Calculated properties

Q: What does r²SCAN give for Ca(BF₄)₃ (P6₃/m)?
A: The energy above hull is 59 meV/atom, the cohesive energy is 5.02 eV/atom, the states at Fermi level is 0.70 per eV per atom, the unenhanced Sommerfeld coefficient is 26.4 mJ/(mol K²) and the density is 2.49 g/cm³.

Task: estimate the r²SCAN result for La₃Cu₇Zn₂ (R3̄m).
Answer: energy above hull 61 meV/atom, cohesive energy 3.66 eV/atom, states at Fermi level 0.61 per eV per atom, unenhanced Sommerfeld coefficient 17.2 mJ/(mol K²) and density 7.87 g/cm³

Q: What does r2SCAN, harmonic give for Ti₃O₄ (I4/mmm)?
A: The ratio of the lowest phonon gap's upper edge to its lower (1 if there is no gap) by r2SCAN is 1.15, the zero-point energy by r2SCAN is 68.9 meV per atom and the vibrational entropy at 298 K by r2SCAN is 114.8 J/(mol K).

Task: estimate the r²SCAN result for LaYZnAl (F4̄3m).
Answer: energy above hull 47 meV/atom, cohesive energy 3.66 eV/atom, states at Fermi level 0.68 per eV per atom, unenhanced Sommerfeld coefficient 6.40 mJ/(mol K²) and density 5.25 g/cm³

Task: estimate the PET-OMAD-S (machine-learned potential) result for PtPd2In (P4/mmm).
Answer: lowest optical phonon at the zone centre (negative if imaginary) 106.8 cm⁻¹, mean linear thermal expansion coefficient at 300 K 12.52 10⁻⁶/K, mean Grüneisen parameter at 300 K 2.448, heat capacity at constant pressure at 300 K 99.20 J/(mol K) and entropy at 298.15 K 158.08 J/(mol K)

Q: What does r²SCAN give for In₇Sn₂ (P3̄1m)?
A: The cohesive energy is 2.54 eV/atom, the states at Fermi level is 0.50 per eV per atom, the unenhanced Sommerfeld coefficient is 10.53 mJ/(mol K²), the density is 7.23 g/cm³ and the formation energy with spin-orbit coupling is 0.055 eV/atom.

Q: What does r²SCAN give for SrNi₂Rh (R3m)?
A: The energy above hull is 64 meV/atom, the cohesive energy is 4.20 eV/atom, the states at Fermi level is 0.87 per eV per atom, the unenhanced Sommerfeld coefficient is 8.24 mJ/(mol K²) and the density is 6.48 g/cm³.

Task: estimate the r²SCAN result for Ti₄FeZn₃ (P4/mmm).
Answer: energy above hull 18 meV/atom, cohesive energy 3.71 eV/atom, states at Fermi level 0.36 per eV per atom, unenhanced Sommerfeld coefficient 6.88 mJ/(mol K²) and density 6.17 g/cm³